SrCaGa4O8 [Imm2]; r²SCAN; mean on-site interatomic force constant (IFC) for Sr: 65 N/m; mean on-site interatomic force constant (IFC) for Ca: 125 N/m; mean on-site interatomic force constant (IFC) for Ga: 391 N/m; mean on-site interatomic force constant (IFC) for O: 235 N/m
Zr$_2$Ta$_3$Ru [No. 194]; r²SCAN; colour parameter L*: 82; a*: 0.00; b* value: 9; CIELAB chroma C*: 9
Ti$_2$Ge [No. 194]; GGA-PBEsol; E$_{form}$: -0.64 eV atom⁻¹
La$_5$SbTe$_4$ [No. 139]; r2SCAN+rVV10; unscreened Drude plasma energy: 4.33 eV; minimum unscreened plasma energy over polarizations: 4.01 eV; lowest volume plasmon energy E$_p$: 10.63 eV; absorptance averaged over the solar spectrum in the opaque limit: 58 %; luminous transmittance of a 10 nm thick film: 64 %; energy width ΔE of the hyperbolic window: 0.00 eV
CaAgAu2Al2 [P-3m1]; r²SCAN; energy width ΔE of the hyperbolic window: 0.00 eV; mean imaginary dielectric constant ε₂ due to interband transitions at wavelengths of 800 to 2500 nm: 33
KHg3F7 [C2/m]; r²SCAN; E_above_hull: 29 meV per atom; cohesive energy: 2.60 eV atom⁻¹; crystal density: 7.25 g/cm^3; ΔE$_f$ with SOC: -1.825 eV atom⁻¹
wurtzite gallium nitride, Ca–In complex (Ca$_\text{Ga}$–In$_\text{Ga}$); HSE; binding energy E$_b$ for E$_F$ at the VBM (> 0 is attractive): 0.02 eV; binding energy E$_b$ for E$_F$ at midgap (> 0 is attractive): -0.05 eV; binding energy E$_b$ for E$_F$ at the CBM (> 0 is attractive): -0.05 eV; binding energy E$_b$ for neutral defects (> 0 is attractive): -0.02 eV
Er$_6$Pd$_2$Al [No. 71]; r²SCAN; bulk modulus B$_0$: 66 GPa